First-principles data

Task: estimate the DFT (PBEsol) result for Sn4ZnTe5 (space group I4/mmm, No. 139).
Answer: conventional cell volume (20 atoms) 589.5 Å³

Task: estimate the DFT (PBEsol) result for PrCd2 (space group P6/mmm, No. 191).
Answer: volume of the conventional unit cell 69.11 Å³, number of formula units Z 1 and volume per atom 23.04 Å³